Calculated properties

| Formula | Symmetry | Functional | Result |
|---|---|---|---|
| tetragonal Ga4SnSb2Te | I-42m | DFT (PBEsol) | unit cell volume 465.0 Å³; number of formula units Z 2 |
| tetragonal aluminum selenide | I4_1md | r²SCAN+rVV10 | unit cell volume 544.2 Å³; number of formula units Z 4 |
| CdPd2Cu | Fm-3m | AM05 | unit cell volume (Z = 4) 237.0 Å³ |
| YNi5 | F-43m | DFT (PBE) | unit cell volume 322.6 Å³; number of atoms in the cell 24; volume per atom 13.44 Å³ |